Computed values

HSE predicts that nickel chromium oxide (NiCr<sub>7</sub>O<sub>12</sub>) (No. 161) has a sizes of the largest moments within atomic spheres (Cr) of 2.44 μB, a sizes of the largest moments within atomic spheres (Ni) of 1.53 μB and a sizes of the largest moments within atomic spheres (O) of 0.23 μB.
SCAN gives Ga2NP (Cm) a calculated smallest direct gap of 0.271 eV.
r2SCAN+rVV10 gives Na<sub>2</sub>MoO<sub>2</sub>F<sub>4</sub>·H<sub>2</sub>O (No. 19) an electron density of states mass of 25 m_e, an effective density of conduction states at 300 K of 3.1e+21 per cm³, a distance to the next conduction band of 0.00 eV, a hole mass of 19 m_e, a hole mass within layers of 15 m_e and a hole density of states mass of 14 m_e.
r²SCAN gives CaPdAu2 (P4/mmm) a plasma frequency of 5.30 eV, a rms Fermi velocity of 9.05 ×10⁵ m/s, a resistivity times mean free path of 17.8 ×10⁻¹⁶ Ω m², a lowest plasma frequency of 4.15 eV, a highest plasma frequency of 5.79 eV and a resistivity times mean free path along best axis of 16.0 ×10⁻¹⁶ Ω m².
r2SCAN+rVV10 gives InSb2Se (C2/m) a bulk modulus of 17 GPa.
r2SCAN+rVV10 gives Fr<sub>4</sub>HBr<sub>3</sub> (No. 65) a hole mass (along c) of 4.0 m_e, a hole mass (along b) of 11 m_e and a hole mass (along a) of 26 m_e.
r²SCAN predicts that LaYZn2Ge2 (P63/mmc) has a phonon energy below which half of the resistivity at 77 K lies of 15 meV.
r2SCAN+rVV10 predicts that La<sub>2</sub>GeAs (No. 63) (remark: metallic, and in good metals electrons carry most of the heat) has a bulk over shear modulus of 1.77, a longitudinal sound speed of 4.40 km/s, a transverse sound speed of 2.49 km/s, a mean sound speed of 2.77 km/s, a Debye temperature of 271 K and a minimum lattice thermal conductivity of 0.56 W/(m K).
MACE-MPA-0 (machine-learned potential) predicts that LaFe2Ge2 (I4/mmm) (+1.6% uniaxial strain along [100]) has a lowest optical phonon at the zone centre (negative if imaginary) of 82.08 cm⁻¹.
r2SCAN+rVV10 gives intermetallic CaLa<sub>2</sub>YBi<sub>4</sub> (No. 10) an electrons per atom (filled shells, La 5d) of 2.0, an electrons per atom (filled shells, La 4f) of 0.2, a band centre from the Fermi level (filled shells, La 4f) of -0.72 eV, an electrons per atom (filled shells, Y 4d) of 1.9, an electrons per atom (filled shells, Bi 6s) of 1.7 and a band centre from the Fermi level (filled shells, Bi 6s) of -9.88 eV.
HSE06 + SOC gives electrons in potassium bismuth oxide (KBiO<sub>2</sub>) (No. 15) a Seebeck coefficient at 300 K (doping 1e+18 per cm³) of -452 μV/K, a Seebeck coefficient at 300 K (doping 1e+19 per cm³) of -257 μV/K, a Seebeck coefficient at 300 K (doping 1e+20 per cm³) of -92 μV/K and a Seebeck coefficient at 300 K (doping 1e+21 per cm³) of -22 μV/K.
r2SCAN + SOC predicts that holes in KNaTeO3·3H2O (P31c) has a Seebeck coefficient at 300 K (doping 1e+18 per cm³) of 745 μV/K, a Seebeck coefficient at 300 K (doping 1e+19 per cm³) of 547 μV/K, a Seebeck coefficient at 300 K (doping 1e+20 per cm³) of 348 μV/K and a Seebeck coefficient at 300 K (doping 1e+21 per cm³) of 146 μV/K.